## YAgSn₂Se₄ in P2/m, (1 0 0) surface plane, top layer half a plane of YSn, then 2 Se
r2SCAN+rVV10 results
surface energy: 0.47 J/m²

## FeNiAl₅ in Amm2
DFT (r2SCAN) results
ρλ along the worst axis: 66.5 ×10⁻¹⁶ Ω m²

## WAlB (tungsten aluminium boride) in Cmcm
DFT (r2SCAN) results
mean atomic volume: 11.5 Å³/atom

## L12 ScPt₃ in Pm3̄m
DFT (r2SCAN) results
400–700 nm absorption cross section per volume of a sphere in water in the small-particle limit: 6.8 μm²/μm³
700–1350 nm absorption cross section per volume of a sphere in water in the small-particle limit: 4.5 μm²/μm³